First-principles data

Ba-Ru-Al compound BaRuAl4 (Pmma, no. 51) by DFT-r2SCAN → abs(CQ) for Ru 59.0 MHz, highest Ru NQR frequency 17.7 MHz
Cu1 Ni1 S1 Se1 (R3m, no. 160) by DFT-r2SCAN → abs(CQ) for Ni 9.75 MHz, highest Ni NQR frequency 4.98 MHz, Vzz(Se) -1.52 ×10²¹ V/m², quadrupole asymmetry parameter for selenium 0.83, Vzz(S) -0.51 ×10²¹ V/m², quadrupole asymmetry parameter for sulfur 0.99
MnPtIrO6 (manganese platinum iridium oxide) (P-31c, no. 163) by r2SCAN+U → abs(CQ) for O 6.32 MHz, highest O NQR frequency 1.84 MHz
Na2Dy2B2TeO10 (P21/c) by DFT-r2SCAN → abs(CQ) for B 2.63 MHz, highest B NQR frequency 1.35 MHz, Vzz(Te) 15.3 ×10²¹ V/m², quadrupole asymmetry parameter for tellurium 0.29
ScNiRhSi3 (scandium nickel rhodium silicide) (I4/mmm, no. 139) by DFT-r2SCAN → abs(CQ) for Ni 11.6 MHz, highest Ni NQR frequency 5.78 MHz, Vzz(Rh) 6.45 ×10²¹ V/m², quadrupole asymmetry parameter for rhodium 0.00
Ca2CuF6 (calcium copper fluoride) (Cmce, no. 64) by r2SCAN+U → abs(CQ) for Cu 86.6 MHz, highest Cu NQR frequency 43.3 MHz
Ir2TaIn (P4/mmm) by DFT-r2SCAN → abs(CQ) for In 51.2 MHz, highest In NQR frequency 8.54 MHz
Bi2MnCl8 (bismuth manganese chloride) (C2/m, no. 12) by r2SCAN+U+rVV10 → abs(CQ) for Mn 16.2 MHz, highest Mn NQR frequency 4.81 MHz
Mg-Hf-In compound MgHf6In (P4/mmm, no. 123) by DFT-r2SCAN → abs(CQ) for In 20.4 MHz, highest In NQR frequency 3.41 MHz
Sr-Mg-Pt-Al compound SrMgPt2Al (I-4m2, no. 119) by DFT-r2SCAN → abs(CQ) for Mg 3.52 MHz, highest Mg NQR frequency 1.06 MHz, Vzz(Al) 0.10 ×10²¹ V/m², quadrupole asymmetry parameter for aluminum 0.00, abs(CQ) for Al 0.340 MHz, highest Al NQR frequency 0.102 MHz
Sr-Ga-Sn compound SrGa4Sn4 (P42/nmc, no. 137) by DFT-r2SCAN → abs(CQ) for Ga 13.2 MHz, highest Ga NQR frequency 7.34 MHz, Vzz(Sn) -6.84 ×10²¹ V/m², quadrupole asymmetry parameter for tin 0.50
Ti6CoIn2 (P-62m) by DFT-r2SCAN → abs(CQ) for In 296 MHz, highest In NQR frequency 49.3 MHz
Ba2Pd6GaSb (barium palladium gallium antimonide) (R-3m, no. 166) by DFT-r2SCAN → abs(CQ) for Pd 168 MHz, highest Pd NQR frequency 46.2 MHz, Vzz(Ga) -16.1 ×10²¹ V/m², quadrupole asymmetry parameter for gallium 0.00, abs(CQ) for Ga 66.7 MHz, highest Ga NQR frequency 33.4 MHz
SrZnF4 (strontium zinc fluoride) (P21/c, no. 14) by DFT-r2SCAN → abs(CQ) for Zn 21.4 MHz, highest Zn NQR frequency 5.73 MHz
Rb2KInF6 (P21/c) by DFT-r2SCAN → abs(CQ) for K 0.487 MHz, highest K NQR frequency 0.259 MHz, Vzz(In) 0.53 ×10²¹ V/m², quadrupole asymmetry parameter for indium 0.76, abs(CQ) for In 9.91 MHz, highest In NQR frequency 1.57 MHz
Nb-V-Pd compound NbVPd4 (C2/m, no. 12) by DFT-r2SCAN → abs(CQ) for V 2.33 MHz, highest V NQR frequency 0.468 MHz
C32H20Co2N2O8 (C2/m, no. 12) by r2SCAN+rVV10 → abs(CQ) for Co 86.3 MHz, highest Co NQR frequency 18.5 MHz
LaMg2SnSi (I4mm) by DFT-r2SCAN → abs(CQ) for Mg 1.36 MHz, highest Mg NQR frequency 0.403 MHz, Vzz(Sn) 16.8 ×10²¹ V/m², quadrupole asymmetry parameter for tin 0.00, Vzz(Si) 3.59 ×10²¹ V/m², quadrupole asymmetry parameter for silicon 0.00
As1 La1 N1 Ru1 (P4/nmm, no. 129) by DFT-r2SCAN → abs(CQ) for Ru 40.1 MHz, highest Ru NQR frequency 12.0 MHz, Vzz(As) 11.3 ×10²¹ V/m², quadrupole asymmetry parameter for arsenic 0.00, abs(CQ) for As 85.3 MHz, highest As NQR frequency 42.6 MHz
La2Pd4GaSb3 (P-4m2) by DFT-r2SCAN → abs(CQ) for Ga 26.4 MHz, highest Ga NQR frequency 13.2 MHz
Ba-Rh-Cu compound BaRh2Cu (R3m, no. 160) by DFT-r2SCAN → abs(CQ) for Cu 27.0 MHz, highest Cu NQR frequency 13.5 MHz
CsCoHfS3 (P21/m) by DFT-r2SCAN → abs(CQ) for Co 18.7 MHz, highest Co NQR frequency 3.95 MHz, Vzz(Hf) 4.63 ×10²¹ V/m², quadrupole asymmetry parameter for hafnium 0.95, abs(CQ) for Hf 377 MHz, highest Hf NQR frequency 72.9 MHz
B1 Br4 Cs1 (Cmcm, no. 63) by r2SCAN+rVV10 → abs(CQ) for B 0.0078 MHz, highest B NQR frequency 0.0043 MHz
Sc-Ta-Al compound ScTaAl2 (Pmmm, no. 47) by DFT-r2SCAN → abs(CQ) for Ta 1695 MHz, highest Ta NQR frequency 359 MHz, Vzz(Al) -2.55 ×10²¹ V/m², quadrupole asymmetry parameter for aluminum 0.05, abs(CQ) for Al 9.04 MHz, highest Al NQR frequency 2.71 MHz